First-principles data

Ba2InCmTe5 (Cmc21) by r²SCAN+rVV10 => convex hull distance ΔE_hull 0.0 meV per atom, cohesive energy 4.17 eV atom⁻¹, ρ_calc 6.42 g/cc, M_tot 0.00 μB per formula unit, ΔE_f with SOC -1.522 eV atom⁻¹
Sr5As2OS (P4/mmm) by r²SCAN+rVV10 => convex hull distance ΔE_hull 66 meV per atom, cohesive energy 4.37 eV atom⁻¹, ρ_calc 4.21 g/cc
MgGa2V3O8 (C2/m) by r2SCAN => convex hull distance ΔE_hull 0.0 meV per atom, cohesive energy 5.66 eV atom⁻¹, ρ_calc 5.11 g/cc
Na2HPO3 (P21/c) by r2SCAN => convex hull distance ΔE_hull 0.0 meV per atom, cohesive energy 4.34 eV atom⁻¹, ρ_calc 2.50 g/cc
NaScNp2O8 (Cmmm) by r2SCAN => convex hull distance ΔE_hull 42 meV per atom, cohesive energy 6.12 eV atom⁻¹, ρ_calc 6.96 g/cc, ΔE_f with SOC -3.111 eV atom⁻¹
C10H18Cl4CuN4 (P-1) by r²SCAN+rVV10 => convex hull distance ΔE_hull 182 meV per atom, cohesive energy 4.29 eV atom⁻¹, ρ_calc 1.69 g/cc
Cs2Np2(PO4)F7 (P21/c) by r²SCAN+U => convex hull distance ΔE_hull 0.0 meV per atom, ρ_calc 6.10 g/cc
ditellurium bromide (Cm) by r²SCAN+rVV10 => convex hull distance ΔE_hull 15 meV per atom, cohesive energy 2.33 eV atom⁻¹, ρ_calc 5.48 g/cc, ΔE_f with SOC -0.168 eV atom⁻¹; vs experimental value: Te2Br (orthorhombic, Pnma): density = 5.8 g/cm³; Te2Br (phase not stated): formation enthalpy = -48.22 kJ/mol, or -0.1666 eV/atom (298.15 K, e.m.f.)
YCrTiO6 (Cc) by r²SCAN+U => convex hull distance ΔE_hull 106 meV per atom, ρ_calc 4.49 g/cc
Na2SrThF8 (I-4m2) by r2SCAN => convex hull distance ΔE_hull 9 meV per atom, cohesive energy 5.34 eV atom⁻¹, ρ_calc 4.85 g/cc, ΔE_f with SOC -3.929 eV atom⁻¹
Ba2AlMoO6 (I4/mmm) by r²SCAN+U => convex hull distance ΔE_hull 59 meV per atom, ρ_calc 6.54 g/cc
Ca2LaAgTe4 (P2/m) by r²SCAN+rVV10 => convex hull distance ΔE_hull 94 meV per atom, cohesive energy 4.22 eV atom⁻¹, ρ_calc 5.46 g/cc, ΔE_f with SOC -1.477 eV atom⁻¹
K2PbAs2O7 (R32) by r2SCAN => convex hull distance ΔE_hull 85 meV per atom, cohesive energy 4.09 eV atom⁻¹, ρ_calc 4.22 g/cc, ΔE_f with SOC -1.546 eV atom⁻¹
CaLa2Se4 (P2/m) by r²SCAN+rVV10 => convex hull distance ΔE_hull 125 meV per atom, cohesive energy 5.29 eV atom⁻¹, ρ_calc 4.80 g/cc
Ba2FeScO5 (P21/m) by r²SCAN+U => convex hull distance ΔE_hull 0.0 meV per atom, ρ_calc 5.43 g/cc
C24H40N2Si2 (P-1) by r²SCAN+rVV10 => convex hull distance ΔE_hull 132 meV per atom, cohesive energy 4.51 eV atom⁻¹, ρ_calc 1.13 g/cc
YNiF5 (C2/c) by r²SCAN+U => convex hull distance ΔE_hull 69 meV per atom, ρ_calc 4.03 g/cc
CsKMgCl4 (P21/m) by r²SCAN+rVV10 => convex hull distance ΔE_hull 55 meV per atom, cohesive energy 3.53 eV atom⁻¹, ρ_calc 2.63 g/cc
BiPd2F11 (I4/mcm) by r2SCAN => convex hull distance ΔE_hull 10 meV per atom, cohesive energy 3.15 eV atom⁻¹, ρ_calc 5.30 g/cc, ΔE_f with SOC -1.668 eV atom⁻¹
CoC4O4·4H2O (C2/c) by r²SCAN+U+rVV10 => convex hull distance ΔE_hull 148 meV per atom, ρ_calc 2.12 g/cc
Cs4PuF10 (C2/m) by r²SCAN+U => convex hull distance ΔE_hull 22 meV per atom, ρ_calc 4.71 g/cc
Cs2CoCl4 (Pnma) by r²SCAN+U+rVV10 => convex hull distance ΔE_hull 0.0 meV per atom, ρ_calc 3.44 g/cc; vs experimental value: density = 3.34 g/cm³ (K2SO4 type, electron diffraction)
C8H7CoN3OS2 (P-1) by r²SCAN+rVV10 => convex hull distance ΔE_hull 324 meV per atom, cohesive energy 4.86 eV atom⁻¹, ρ_calc 1.82 g/cc
Cu6CrO8 (Fm-3m) by r²SCAN+U => convex hull distance ΔE_hull 118 meV per atom, ρ_calc 5.07 g/cc
AgPb(SeO3)2 (C2/c) by r2SCAN => convex hull distance ΔE_hull 58 meV per atom, cohesive energy 3.59 eV atom⁻¹, ρ_calc 5.77 g/cc, ΔE_f with SOC -0.778 eV atom⁻¹
Fe5O4F8 (Cmmm) by r²SCAN+U => convex hull distance ΔE_hull 63 meV per atom, ρ_calc 4.28 g/cc
stannic selenide (I-42d) by r²SCAN+rVV10 => convex hull distance ΔE_hull 67 meV per atom, cohesive energy 3.33 eV atom⁻¹, ρ_calc 5.03 g/cc, ΔE_f with SOC -0.374 eV atom⁻¹; vs experimental value: SnSe2 (P-3m1): cohesive energy = 3.03 eV per atom (heats of formation), formation enthalpy = -124.7 kJ/mol (298 K); SnSe2 (trigonal, P-3m1): density = 6.01 g/cm³
BaNbO2(AsO4) (P21/c) by r2SCAN => convex hull distance ΔE_hull 0.0 meV per atom, cohesive energy 5.68 eV atom⁻¹, ρ_calc 4.74 g/cc
K3Mg2CoF9 (P-3m1) by r²SCAN+U => convex hull distance ΔE_hull 1 meV per atom, ρ_calc 3.40 g/cc
Rb3NaAg2As2 (Pm) by r²SCAN+rVV10 => convex hull distance ΔE_hull 32 meV per atom, cohesive energy 2.44 eV atom⁻¹, ρ_calc 4.42 g/cc
Rb3UCl6 (P21/c) by r²SCAN+U => convex hull distance ΔE_hull 20 meV per atom, ρ_calc 3.27 g/cc
LiPaCSe (R-3m) by r2SCAN => convex hull distance ΔE_hull 7 meV per atom, cohesive energy 5.66 eV atom⁻¹, ρ_calc 7.56 g/cc, ΔE_f with SOC -1.147 eV atom⁻¹